| Compound | Symmetry | Method | Result |
|---|---|---|---|
| SnSiO$_{4}$ | I4$_{1}$/amd | CHGNet 0.3.0 (machine-learned potential) | unit-cell volume 267.9 Å³; number of formula units Z 4 |
| TiMo$_{3}$N$_{4}$ | P$\bar{6}$m2 | DFT-LDA | unit-cell volume 76.61 Å³; number of atoms in the cell 8 |
| CuHgCdAlTe$_{4}$ | I$\bar{4}$ | r2SCAN+rVV10 | unit-cell volume (16 atoms) 489.9 Å³; volume per atom 30.62 Å³ |
| TiPdCu$_{4}$ | F$\bar{4}$3m | r2SCAN meta-GGA | unit-cell volume (Z = 4) 305.3 Å³ |
| ScRe$_{5}$ | C2/m | r2SCAN meta-GGA | unit-cell volume 183.6 Å³; number of formula units Z 2; volume per atom 15.30 Å³ |
| lammerite (Cu$_{3}$(AsO$_{4}$)$_{2}$) | P2$_{1}$/c | r2SCAN+U | unit-cell volume 291.5 Å³; number of formula units Z 2 |
| VH | Cccm | r2SCAN meta-GGA | unit-cell volume (8 atoms) 67.12 Å³ |
| Fe$_{8}$Co$_{4}$Ni$_{3}$Pd | Pmm2 | EAM (force field) | unit-cell volume (16 atoms) 186.6 Å³; volume per atom 11.66 Å³ |
| SnHf$_{3}$Ge$_{4}$ | P$\bar{4}$3m | DFT (PBEsol) | unit-cell volume 225.4 Å³; number of formula units Z 1; volume per atom 28.17 Å³ |
| Pd3Ge4 | R-3m | DFT (PBEsol) | unit-cell volume (hexagonal axes, 21 atoms) 359.7 Å³ |
| Li$_{2}$TlNbO$_{4}$ | I$\bar{4}$2m | DFT (PBEsol) | unit-cell volume 222.3 Å³; number of atoms in the cell 16 |
| LaCu$_{2}$InO$_{5}$ | P1 | r2SCAN meta-GGA | unit-cell volume (72 atoms) 972.7 Å³; volume per atom 13.51 Å³ |
| delafossite CuAlO2 | R-3m | r2SCAN meta-GGA | unit-cell volume (hexagonal axes, Z = 3) 118.6 Å³ |
| delafossite CoPdO$_{2}$ | R$\bar{3}$m | r2SCAN meta-GGA | unit-cell volume (hexagonal axes) 122.8 Å³; number of atoms in the cell 12; volume per atom 10.23 Å³ |
| WSn | P2$_{1}$3 | r2SCAN meta-GGA | unit-cell volume (Z = 4) 147.7 Å³ |
| V4Mn2Ir5Ru | I4/mmm | DFT (PBEsol) | unit-cell volume 324.4 Å³; number of atoms in the cell 24; volume per atom 13.51 Å³ |